Computed values

When the (12$\bar{3}$2) facet of Au$_6$Zn$_8$Sn (R$\bar{3}$, #148) (slab: large) is calculated with the study of adsorption in BEEF-vdW (on RPBE's structures), the σ$_{BEEF}$-vdW(ΔE$_{ads}$(Cl)) is 0.15 eV, the BEEF-vdW ensemble standard deviation of the OH adsorption energy is 0.17 eV and the standard deviation of E$_{ads}$(Cl) − E$_{ads}$(OH) over the BEEF-vdW ensemble is 0.08 eV.